Computed values

- Zn2In2S5 (R3m): MS2 unit cell volume (hexagonal axes, 27 atoms) 593.7 Å³
- Al4NP2Sb (P-4m2): DFT (PBEsol) unit cell volume (Z = 1) 151.5 Å³, volume per atom 18.94 Å³
- cubic ordered AlAs₀.₇₅P₀.₂₅ (P-43m): r2SCAN meta-GGA volume of the conventional unit cell 178.2 Å³, number of atoms in the cell 8
- tetragonal sodium tetrachlorobismuthate (NaBiCl₄) (I4₁/a): r2SCAN meta-GGA unit-cell volume 624.5 Å³, number of atoms in the cell 24
- orthorhombic ordered Ga₀.₅Al₀.₅Sb (Pmm2): r2SCAN meta-GGA unit cell volume (20 atoms) 583.2 Å³, volume per atom 29.16 Å³
- hexagonal Ba₂Li₂PAs (P-6m2): DFT (PBEsol) unit cell volume (6 atoms) 153.0 Å³, volume per atom 25.50 Å³
- orthorhombic NbTaCN (Pmm2): DFT (PBEsol) unit cell volume 44.07 Å³, number of atoms in the cell 4
- tetragonal Sr₂Ba₂P₂O (I4/mmm): PBEsol+D3(BJ) conventional cell volume 372.7 Å³, number of atoms in the cell 14
- GaAl3Sb2As2 (Pmm2): r2SCAN meta-GGA unit cell volume 207.8 Å³, number of atoms in the cell 8
- tetragonal PbYb (P4/mmm): PET-OMat-S (machine-learned potential) volume of the conventional unit cell (Z = 1) 54.94 Å³
- orthorhombic SnCu₂Tl₂S₄ (Ibam): OFR2 volume of the unit cell 801.0 Å³, number of formula units Z 4, volume per atom 22.25 Å³
- fcc technetium: DFT (PBE) unit cell volume 57.93 Å³, number of atoms in the cell 4
- cubic NbPbO₃ (Pm-3m): DFT (PBEsol) cell volume 65.80 Å³, number of formula units Z 1, volume per atom 13.16 Å³
- tetragonal AgCoHf₄ (P4/mmm): DFT (PBEsol) cell volume V (6 atoms) 110.8 Å³
- BaAg2Se2 (I4/mmm): WC volume of the unit cell 240.0 Å³, number of atoms in the cell 10
- In5SbP2S3 (Pmm2): HSE06 hybrid DFT cell volume V 313.7 Å³, number of atoms in the cell 11, volume per atom 28.51 Å³
- monoclinic TiSrF₅ (C2/c): r2SCAN+D3(BJ) unit cell volume (Z = 4) 458.7 Å³
- tetragonal Ni₄Co (I4/mmm): SevenNet-l3i5 (machine-learned potential) unit cell volume 107.7 Å³, number of atoms in the cell 10
- trigonal Al₇Ga₃Mo₂ (P321): r2SCAN meta-GGA unit cell volume 182.2 Å³, number of formula units Z 1, volume per atom 15.18 Å³
- MnSi2 (Fm-3m): r2SCAN meta-GGA unit cell volume 168.8 Å³, number of formula units Z 4
- antifluorite rubidium telluride (Fm-3m): mBEEF unit cell volume 633.9 Å³, number of formula units Z 4
- tetragonal PdPtMg₂ (I4/mmm): PET-MAD-S 1.6 (machine-learned potential) (remark: doubtful: it relaxed to a cell whose proportions differ from the given one's by over 8%) cell volume V 124.7 Å³, number of formula units Z 2
- NaAlMo2O8 (P2): PET-MAD-S 1.6 (machine-learned potential) cell volume (12 atoms) 130.2 Å³, volume per atom 10.85 Å³
- cubic Ti₄As₃ (I-43d): r2SCAN meta-GGA conventional cell volume (Z = 4) 450.0 Å³, volume per atom 16.07 Å³
- monoclinic BiBa₂O₃I (P2₁/m): r2SCAN+rVV10 unit cell volume (Z = 2) 362.5 Å³
- cubic NiTa₃ (Pm-3n): HSE06 hybrid DFT conventional cell volume (Z = 2) 130.1 Å³
- orthorhombic PbH₃F (Pnma): r2SCAN+D3(BJ) conventional cell volume 302.1 Å³, number of atoms in the cell 20, volume per atom 15.11 Å³
- tetragonal Ni₂CuMgC (P4/mmm): r2SCAN meta-GGA unit cell volume (5 atoms) 55.86 Å³
- orthorhombic Al₂InLa₂Sb (Imm2): DFT (PBE) volume of the conventional unit cell 327.2 Å³, number of atoms in the cell 12, volume per atom 27.26 Å³
- MoCo3Al2 (P4/mmm): EAM (force field) (remark: doubtful: it relaxed to a cell whose proportions differ from the given one's by over 8%) volume of the unit cell 82.86 Å³, number of atoms in the cell 6
- triclinic Rb₃Se₅ (P1): r2SCAN+rVV10 unit cell volume (Z = 2) 555.0 Å³
- PdU2S4 (Fdd2): r2SCAN meta-GGA cell volume (56 atoms) 1207 Å³